Calculated properties

formula & symmetry & method & remark & result \\
\hline
boron monophosphide (BP) & P6$_3$/mmc & rev-vdW-DF2 & - & unit cell volume (4 atoms) 63.84 Å³ \\
Sn3GeRuP4 & P1 & HSE & - & volume of the unit cell 187.3 Å³; number of formula units Z 1 \\
rhombohedral Bi & R-3m & CHGNet 0.3.0 (machine-learned potential) & doubtful: it relaxed to a cell whose proportions differ from the given one's by over 8% & unit cell volume (hexagonal axes) 211.6 Å³; number of atoms in the cell 6 \\
antifluorite dilithium telluride & - & LDA+SOC & - & unit cell volume 258.9 Å³; number of formula units Z 4; volume per atom 21.58 Å³ \\
CdPbHg$_6$Se$_8$ & Pm & GGA-PBEsol & - & cell volume (16 atoms) 480.1 Å³; volume per atom 30.00 Å³ \\
ScIrO$_4$ & P2$_1$/c & r²SCAN & - & conventional cell volume (Z = 4) 268.1 Å³ \\
CaNi$_4$S$_8$ & R$\bar{3}$m & GGA-PBEsol & - & volume of the unit cell (hexagonal axes) 747.0 Å³; number of formula units Z 3; volume per atom 19.15 Å³ \\
Pt$_4$Pd$_3$ & Immm & MACE-MPA-0 (machine-learned potential) & - & cell volume V 217.1 Å³; number of formula units Z 2 \\
Bi$_4$AsTe$_4$Cl & C2/m & PBE+D3(BJ) & - & conventional cell volume 629.4 Å³; number of atoms in the cell 20 \\
monoclinic potassium lutetium double tungstate & - & LAK & - & unit cell volume (48 atoms) 629.8 Å³ \\
rock-salt yttrium monoselenide & Fm$\bar{3}$m & GGA-PBEsol & - & volume of the conventional unit cell 184.1 Å³; number of formula units Z 4 \\
SrBi$_2$NbO$_6$ & R3 & SevenNet-0 (machine-learned potential) & doubtful: it relaxed to a cell whose proportions differ from the given one's by over 8% & volume of the conventional unit cell (hexagonal axes) 479.8 Å³; number of formula units Z 3; volume per atom 15.99 Å³ \\